DFT (PBEsol) run on ZrInSeS (R3m) finished: cell volume (hexagonal axes) = 271.5 Å³, number of formula units Z = 3
r2SCAN meta-GGA run on wurtzite CdTe finished: cell volume = 141.1 Å³, number of atoms in the cell = 4
r2SCAN meta-GGA run on SbO (Pm-3m) finished: volume of the unit cell = 99.47 Å³, number of formula units Z = 3
DFT (PBEsol) run on PtMnO2 (R-3m) (remark: doubtful) finished: cell volume (hexagonal axes, Z = 3) = 124.0 Å³
revPBE+D3 run on SnP2S6 (R3) finished: cell volume (hexagonal axes) = 567.5 Å³, number of atoms in the cell = 27, volume per atom = 21.02 Å³
PET-MAD-S 1.6+D3(BJ) (machine-learned potential) run on MgAlBF8 (Cm) finished: unit cell volume (22 atoms) = 276.8 Å³
vdW-DF-cx run on SnGeTe2 (Cm) finished: unit cell volume = 239.1 Å³, number of formula units Z = 2, volume per atom = 29.89 Å³
r2SCAN meta-GGA run on AlAgF6 (R-3) finished: cell volume V (hexagonal axes, 24 atoms) = 281.3 Å³, volume per atom = 11.72 Å³
SevenNet-l3i5 (machine-learned potential) run on Ir8Ag (I4/mmm) finished: volume of the unit cell (18 atoms) = 265.4 Å³
PET-OMat-S+D3(BJ) (machine-learned potential) run on SnSb2Se2Te2 (R3m) finished: unit-cell volume (hexagonal axes) = 609.4 Å³, number of formula units Z = 3
DFT (PBE) run on CrFeN2 (P3m1) finished: volume of the unit cell = 40.23 Å³, number of atoms in the cell = 4
r2SCAN meta-GGA run on ordered NiGe0.5Si0.5 (P21/m) finished: conventional cell volume (8 atoms) = 100.8 Å³
r2SCAN meta-GGA run on CaSe2 (I4/mmm) finished: unit cell volume = 165.7 Å³, number of atoms in the cell = 6
r²SCAN+rVV10 run on AcNbO4 (P2/c) finished: volume of the unit cell (12 atoms) = 175.2 Å³
DFT (PBE) run on Ni3Ag3In2 (Pm) finished: unit cell volume (8 atoms) = 127.9 Å³
DFT (PBEsol) run on B2 RhGa (Pm-3m) finished: volume of the conventional unit cell = 26.87 Å³, number of atoms in the cell = 2
rev-vdW-DF2 run on α-GeS finished: unit cell volume = 166.6 Å³, number of formula units Z = 4
MACE-MPA-0 (machine-learned potential) run on Mg3Cu5S7Se (P3m1) finished: volume of the conventional unit cell (16 atoms) = 325.7 Å³, volume per atom = 20.36 Å³
DFT (PBEsol) run on hexagonal Laves phase ZrAl2 finished: cell volume (Z = 4) = 207.8 Å³, volume per atom = 17.32 Å³
DFT (PBEsol) run on PrFe2 (Fd-3m) (remark: doubtful) finished: volume of the unit cell (Z = 8) = 347.1 Å³
r2SCAN meta-GGA run on Sr2Cu2ZrS5 (C2/m) finished: volume of the unit cell = 413.4 Å³, number of formula units Z = 2, volume per atom = 20.67 Å³
r2SCAN meta-GGA run on SrPd4O8 (R-3m) finished: volume of the unit cell (hexagonal axes, Z = 3) = 589.4 Å³
DFT (PBEsol) run on Ti3Ru4Cu (Pmmm) finished: cell volume V (8 atoms) = 109.4 Å³
DFT (PBE) run on La2MnGa3 (P63/mmc) finished: unit cell volume (Z = 2) = 258.7 Å³
PBE+D3(BJ) run on MgSnO2 (P4mm) finished: volume of the conventional unit cell = 68.38 Å³, number of formula units Z = 1
r2SCAN meta-GGA run on Mn2CuZn (Fm-3m) finished: unit cell volume = 217.4 Å³, number of formula units Z = 4
SevenNet-0 (machine-learned potential) run on LaCoSi2 (Cmcm) finished: conventional cell volume (16 atoms) = 288.5 Å³
DFT (PBE) run on InBP2 (P3m1) finished: unit-cell volume (Z = 1) = 73.45 Å³
r2SCAN meta-GGA run on HfNiSi2 (Immm) finished: volume of the unit cell = 672.0 Å³, number of atoms in the cell = 48, volume per atom = 14.00 Å³
PET-OMat-S (machine-learned potential) run on HfTiRu3 (P4mm) finished: unit cell volume = 157.3 Å³, number of atoms in the cell = 10, volume per atom = 15.73 Å³
r2SCAN meta-GGA run on ErZn2 (Imma) finished: cell volume = 228.6 Å³, number of atoms in the cell = 12
DFT (PBEsol) run on BeGa2Te3Se (P1) finished: unit cell volume = 184.4 Å³, number of atoms in the cell = 7